Calculated properties

LiSi₃As₃ (No. 55), temperature: 300, mass of: Li, mass: 23.0
functional: Boltzmann equation in r2SCAN+rVV10, with Li's mass set to 23
relative coherence contribution to the lattice thermal conductivity at 300 K (BTE, r2SCAN, one element's mass changed): 4.66 %
Γ_4ph/Γ_total of heat-carrying phonons at 300 K (r2SCAN, BTE, mass of one element changed): 13.8 %
phonon MFP at 50% κL accumulation at 300 K from the r2SCAN BTE with the atomic mass of one element modified: 24.6 nm
r2SCAN phonon thermal conductivity in the a direction at 300 K from Boltzmann transport theory with one element's mass artificially altered: 2.13 W m⁻¹ K⁻¹
b-direction κph at 300 K from the Peierls–Boltzmann equation at the r²SCAN level, with one element assigned a different atomic mass: 1.02 W m⁻¹ K⁻¹
c-axis lattice thermal conductivity at 300 K from the Boltzmann transport equation in r2SCAN with the atomic mass of one element altered: 8.47 W m⁻¹ K⁻¹

Cd₅TeS₄ (No. 119), temperature: 300, mass of: Te, mass: 32.1
functional: Boltzmann equation in r2SCAN, with Te's mass set to 32.1
relative coherence contribution to the lattice thermal conductivity at 300 K (BTE, r2SCAN, one element's mass changed): 2.46 %
Γ_4ph/Γ_total of heat-carrying phonons at 300 K (r2SCAN, BTE, mass of one element changed): 33.3 %
phonon MFP at 50% κL accumulation at 300 K from the r2SCAN BTE with the atomic mass of one element modified: 76.3 nm
r2SCAN phonon thermal conductivity in the a direction at 300 K from Boltzmann transport theory with one element's mass artificially altered: 6.69 W m⁻¹ K⁻¹
b-direction κph at 300 K from the Peierls–Boltzmann equation at the r²SCAN level, with one element assigned a different atomic mass: 6.69 W m⁻¹ K⁻¹
c-axis lattice thermal conductivity at 300 K from the Boltzmann transport equation in r2SCAN with the atomic mass of one element altered: 4.77 W m⁻¹ K⁻¹

CuScTe₂ (No. 156), temperature: 300, mass of: Cu, mass: 107.9
functional: Boltzmann equation in r2SCAN, with Cu's mass set to 107.9
relative coherence contribution to the lattice thermal conductivity at 300 K (BTE, r2SCAN, one element's mass changed): 3.29 %
Γ_4ph/Γ_total of heat-carrying phonons at 300 K (r2SCAN, BTE, mass of one element changed): 12.8 %
phonon MFP at 50% κL accumulation at 300 K from the r2SCAN BTE with the atomic mass of one element modified: 67.5 nm
r2SCAN phonon thermal conductivity in the a direction at 300 K from Boltzmann transport theory with one element's mass artificially altered: 3.05 W m⁻¹ K⁻¹
b-direction κph at 300 K from the Peierls–Boltzmann equation at the r²SCAN level, with one element assigned a different atomic mass: 3.05 W m⁻¹ K⁻¹
c-axis lattice thermal conductivity at 300 K from the Boltzmann transport equation in r2SCAN with the atomic mass of one element altered: 2.43 W m⁻¹ K⁻¹